Within r2SCAN, Pd2PtBi intermetallic (P4/mmm) is found to have an energy above the convex hull of 67 meV/atom, a cohesion energy of 4.18 eV per atom, an electronic DOS g(EF) of 0.87 per eV per atom, a Sommerfeld constant without mass enhancement of 8.20 mJ/(mol K²), a ρ_calc of 14.73 g cm⁻³ and an energy of formation including the spin-orbit interaction of -0.065 eV per atom.
ZrTiSb (Pnma) was studied in r2SCAN, where its energy above the convex hull equals 0.0 meV/atom, its electronic DOS g(EF) equals 0.50 per eV per atom, its Sommerfeld constant without mass enhancement equals 3.54 mJ/(mol K²), its ρ_calc equals 6.99 g cm⁻³ and its energy of formation including the spin-orbit interaction equals -0.727 eV per atom.
amorphous Si34Ti7Te59 oxide was studied in r2SCAN+rVV10 (remark: a learned potential made the glass), where its phonon entropy Sph (T = 300 K) equals 2.44 k_B per atom and its zero-point vibrational energy equals 77.0 meV/atom.
Within PBEsol+DMFT, zirconium iron nickel antimonide (Zr4FeNiSb2) (Pm) (at the lattice parameters of Zr4FeNiAs2) is found to have a Sommerfeld constant of 16.216 mJ/(mol K²).
amorphous La-doped Nb2O5 (8 cation % La) was studied in r2SCAN+rVV10 (remark: a learned potential made the glass), where its phonon entropy Sph (T = 300 K) equals 2.41 k_B per atom and its zero-point vibrational energy equals 70.6 meV/atom.
Within PBEsol+DMFT, Co3Al4 intermetallic (I4/mmm) is found to have a Sommerfeld constant of 44.065 mJ/(mol K²).
Y6TeSe5 (C2/m) was studied in r2SCAN+rVV10, where its energy above the convex hull equals 28 meV/atom, its cohesion energy equals 5.46 eV per atom, its electronic DOS g(EF) equals 0.42 per eV per atom, its Sommerfeld constant without mass enhancement equals 11.8 mJ/(mol K²), its ρ_calc equals 5.95 g cm⁻³ and its energy of formation including the spin-orbit interaction equals -1.947 eV per atom.
lutetium thorium sulfide (Lu2ThS3) (P-3m1) was studied in r2SCAN, where its energy above the convex hull equals 0.0 meV/atom, its cohesion energy equals 5.98 eV per atom, its electronic DOS g(EF) equals 0.42 per eV per atom, its Sommerfeld constant without mass enhancement equals 6.00 mJ/(mol K²), its ρ_calc equals 9.05 g cm⁻³ and its energy of formation including the spin-orbit interaction equals -2.060 eV per atom.
La3NiPt2In3 intermetallic (P-62m) was studied in r2SCAN, where its energy above the convex hull equals 0.0 meV/atom, its cohesion energy equals 4.82 eV per atom, its electronic DOS g(EF) equals 0.91 per eV per atom, its Sommerfeld constant without mass enhancement equals 19.17 mJ/(mol K²), its ρ_calc equals 9.50 g cm⁻³ and its energy of formation including the spin-orbit interaction equals -0.921 eV per atom.
KCoPO4·H2O (Pc) was studied in r2SCAN+U, where its vibrational entropy S_vib at T = 50 K equals 12 J/(mol K), its vibrational entropy S_vib at T = 100 K equals 47 J/(mol K), its vibrational entropy S_vib at T = 200 K equals 117 J/(mol K), its vibrational entropy S_vib at T = 298 K equals 173 J/(mol K), its vibrational entropy S_vib at T = 600 K equals 300 J/(mol K) and its vibrational entropy S_vib at T = 1000 K equals 409 J/(mol K).
Within PBEsol+DMFT, Ir4Fe intermetallic (C2/m) (at a pressure of 8 GPa) is found to have a Sommerfeld constant of 26.050 mJ/(mol K²).
Within r2SCAN, strontium molybdenum cobalt phosphide (SrMoCoP2) (I-4m2) is found to have an energy above the convex hull of 78 meV/atom, a cohesion energy of 4.55 eV per atom, an electronic DOS g(EF) of 0.64 per eV per atom, a Sommerfeld constant without mass enhancement of 7.55 mJ/(mol K²) and a ρ_calc of 5.47 g cm⁻³.